Simulation summary

Task: estimate the r2SCAN meta-GGA result for rock-salt GaN (Fm-3m).
Answer: unit-cell volume (Z = 4) 75.35 Å³

Q: What does HSE06 hybrid DFT give for hexagonal ScTiNi4Al2 (P-6m2)?
A: The volume of the unit cell is 109.7 Å³ and the number of formula units Z is 1.

Task: estimate the r2SCAN meta-GGA result for monoclinic SrCa(O2)2 (C2/m).
Answer: unit cell volume 155.6 Å³ and number of formula units Z 2

Task: estimate the DFT (PBEsol) result for NaLi7 (Im-3m).
Answer: unit cell volume (16 atoms) 357.3 Å³

Task: estimate the DFT (PBEsol) result for orthorhombic GeSn5C2 (Pmm2).
Answer: unit cell volume 179.1 Å³ and number of formula units Z 1

Q: What does r2SCAN meta-GGA give for Ca4Ag3Sn (R-3m)?
A: The volume of the conventional unit cell (hexagonal axes, Z = 3) is 619.0 Å³.

Task: estimate the r2SCAN meta-GGA result for orthorhombic Sc6Co5Cu (Immm).
Answer: unit-cell volume 380.9 Å³ and number of atoms in the cell 24

Q: What does GFN1-xTB (tight binding) give for karrooite (MgTi2O5) (Cmcm)?
A: The unit cell volume (32 atoms) is 318.3 Å³ and the volume per atom is 9.948 Å³.

Q: What does optB88-vdW+U give for zinc-blende ZnO?
A: The unit cell volume (Z = 4) is 88.42 Å³ and the volume per atom is 11.05 Å³.

Task: estimate the DFT (PBEsol) result for BaS (P63/mmc).
Answer: cell volume V (4 atoms) 124.5 Å³ and volume per atom 31.12 Å³

Task: estimate the r²SCAN+rVV10 result for KLi2Ba3Ag2Po2Te6 (Cmm2).
Answer: conventional cell volume (Z = 2) 1004 Å³

Task: estimate the r2SCAN meta-GGA result for NaSnP (P63mc).
Answer: unit-cell volume 153.4 Å³ and number of formula units Z 2